Computed values

When cubic Cr₂MgSe₄ (Fd3̄m) is calculated with classical Monte Carlo in a field (on HSE06's couplings and r2SCAN's moments), the peak entropy change in 5 T per volume is 22.4 mJ/(cm³ K) and the peak entropy change in 5 T is 4.7 J/(kg K).